Simulation summary

| Formula | Symmetry | Method | Remark | Result |
|---|---|---|---|---|
| Pt2NiCu9 | Cmmm | EAM (force field) | - | unit cell volume 279.9 Å³; number of formula units Z 2 |
| LaCuSb2 | P4/nmm, tetragonal | r²SCAN | - | unit cell volume 201.6 Å³; number of formula units Z 2; volume per atom 25.20 Å³ |
| α-HgS | - | revPBE+D3(BJ) | - | cell volume V 137.2 Å³; number of formula units Z 3 |
| BaCuSn | P-6m2, hexagonal | r²SCAN | - | volume of the unit cell 90.56 Å³; number of atoms in the cell 3 |
| WAs | I41md, tetragonal | rev-vdW-DF2 | - | unit cell volume (8 atoms) 132.2 Å³ |
| TiSe3 | P21/m, monoclinic | GFN1-xTB (tight binding) | doubtful | unit cell volume (8 atoms) 149.5 Å³ |
| CrSCl | Imma, orthorhombic | r2SCAN+rVV10 | - | unit-cell volume (12 atoms) 237.6 Å³ |
| CaV2O6 | C2/m, monoclinic | GGA-PBEsol | - | cell volume V 267.9 Å³; number of atoms in the cell 18 |
| MoTc2 | P63/mmc | r²SCAN | - | cell volume V (Z = 2) 88.80 Å³ |
| 2H-TaS2 | - | PBE+D3(BJ) | - | unit cell volume (Z = 2) 113.5 Å³; volume per atom 18.92 Å³ |
| C32H20Cl4Cu2N2O8 | C2/m, monoclinic | r2SCAN+rVV10 | - | cell volume V 1599 Å³; number of atoms in the cell 136 |
| CuInGaTe4 | P222, orthorhombic | r²SCAN | - | conventional cell volume 220.0 Å³; number of atoms in the cell 7; volume per atom 31.43 Å³ |
| LaYRh2In4 | Amm2, orthorhombic | r²SCAN | - | unit cell volume 359.2 Å³; number of formula units Z 2 |
| In2GaAlAs4 | Cm, monoclinic | GGA-PBE | - | unit cell volume 423.1 Å³; number of formula units Z 2 |
| Ti6Ni7Ga16 | Fm-3m, cubic | r²SCAN | - | unit cell volume (116 atoms) 1625 Å³; volume per atom 14.01 Å³ |
| WPd7Pt | Imm2, orthorhombic | EAM (force field) | - | conventional cell volume (18 atoms) 271.8 Å³ |